{"formula": "trigonal Sn2Pt3Rh7", "sg": "No. 164", "xc": "r²SCAN", "net magnetic moment [μB/formula unit]": 0.00}
{"formula": "tetragonal SnMnIn2S4", "sg": "No. 121", "xc": "r²SCANh", "net magnetic moment [μB/formula unit]": 0.00}
{"formula": "tetragonal Ni4Co3Fe8Mn", "sg": "No. 99", "xc": "GGA-PBEsol", "remark": "doubtful; another spin order may be lower", "net magnetic moment [μB/formula unit]": 22.80}
{"formula": "rhombohedral Pa3Rb5Te8", "sg": "No. 166", "xc": "r²SCAN+rVV10", "net magnetic moment [μB/formula unit]": 0.00}
{"formula": "orthorhombic CuPd2Ti3", "sg": "No. 65", "xc": "r²SCAN", "net magnetic moment [μB/formula unit]": 0.00}
{"formula": "triclinic SrV2As2O8F2", "sg": "No. 1", "xc": "r²SCAN+U", "net magnetic moment [μB/formula unit]": 0.00}
{"formula": "Cu2TiO3", "sg": "Cm", "xc": "HSE", "net magnetic moment [μB/formula unit]": 0.00}
{"formula": "orthorhombic Ni3Mn", "sg": "No. 59", "xc": "r²SCAN", "net magnetic moment [μB/formula unit]": 5.65}
{"formula": "MgFeGaO4", "sg": "P4122", "xc": "r²SCAN", "net magnetic moment [μB/formula unit]": 0.00}
{"formula": "tetragonal Ni9Pt2Fe", "sg": "No. 123", "xc": "GGA-PBEsol", "net magnetic moment [μB/formula unit]": 9.06}
{"formula": "cubic CaGeF6", "sg": "No. 225", "xc": "r²SCAN", "net magnetic moment [μB/formula unit]": 0.00}
{"formula": "monoclinic Au11Be6AgO24", "sg": "No. 8", "xc": "r²SCAN+rVV10", "net magnetic moment [μB/formula unit]": 0.00}
{"formula": "tetragonal NiCoFe", "sg": "No. 107", "xc": "r²SCAN", "net magnetic moment [μB/formula unit]": 5.45}
{"formula": "Cd3ZnTe4", "sg": "P-43m", "xc": "HSEsol", "net magnetic moment [μB/formula unit]": 0.00}
{"formula": "hexagonal Bi2InCa3Ba3", "sg": "No. 189", "xc": "r²SCAN+rVV10", "net magnetic moment [μB/formula unit]": 0.95}
{"formula": "rhombohedral PbCuF6", "sg": "No. 148", "xc": "MS-PBEl", "remark": "another spin order may be lower", "net magnetic moment [μB/formula unit]": 1.00}